DFT results

crystal  space group  system  theory  remark  result
AlSiTe3  #162  -  r2SCAN + SOC  -  spin-splitting energy ΔE (VB) 0.00 meV; α (VB spin splitting) 0.00 eV Å; magnitude of the conduction-band spin splitting 0.00 meV; spin-splitting parameter α of the conduction band 0.00 eV Å
Mn2Pd5Au5  #12  -  r²SCAN  -  stiffness coefficient c46 -0.9 GPa
Sc9Al3N2  #164  +1.5% (0001) biaxial strain  r²SCAN  -  electronic density of states near the Fermi level (within about 0.4 eV) 0.787 states/eV per atom; strain energy 5.520 meV per atom; mean in-plane stress σ∥ (positive = tensile) 3.135 GPa
Sc2Zn16Ge  #160  -  r²SCAN  -  unscreened Drude plasma energy 4.03 eV; unscreened plasma energy (minimum over polarisation directions) 3.77 eV; lowest plasmon excitation energy 13.06 eV; solar-weighted absorptance of an optically thick sample 36 %; light transmittance τv of a 10 nm layer 14 %; width of the hyperbolic frequency range 0.00 eV
CuMnV4O12  #5  -  r2SCAN + SOC  -  m_orb(Cu) for M ∥ [4 0 −1] 0.033 μB; m_orb(Mn) for M ∥ [4 0 −1] -0.004 μB; orbital magnetic moment of copper with spins along the b axis 0.032 μB; orbital magnetic moment of manganese with spins along the b axis -0.004 μB
Ti5Ir4Pd  #123  -  r²SCAN  -  resistivity × MFP, worst axis 22.6 ×10⁻¹⁶ Ω m²
Y8CSe4S3  R-3m  -  r²SCAN  metallic, and in good metals electrons carry most of the heat  ratio of bulk to shear moduli (K/G) 1.56; P-wave velocity VP 5.59 km s⁻¹; transverse acoustic velocity 3.28 km s⁻¹; average sound velocity 3.64 km s⁻¹; ΘD 386 K; minimum lattice contribution to the thermal conductivity 0.86 W/(m·K)
BaAuZn2  #166  lattice fixed to that of BaPdZn2  HSE06  -  minimum optical phonon frequency ω_min at the Γ point (imaginary modes negative) 25.74 cm-1
sodium scandium tetrafluoride  #144  -  r²SCAN  -  n(Sc 3d) per atom summed over filled states 1.0; occupied Sc 3d band center relative to the valence band maximum -2.27 eV; n(F 2p) per atom summed over filled states 5.6; occupied F 2p band center relative to the valence band maximum -1.39 eV
Rb2AlTe3O12  #166  -  r²SCAN  -  N(EF) 0.28 per eV per atom
hexagonal AlN(10-10) covered by hexagonal C(0001)  -  -  r2SCAN+rVV10  -  shortest distance across the interface 3.02 Å; interface dipole Δ -0.628 eV
GeSi7  P-43m  -  r2SCAN with independent particles and G0W0's gap, at long wavelengths  -  static birefringence Δn (IPA) 0.000; long-wavelength refractive index (IPA) 3.31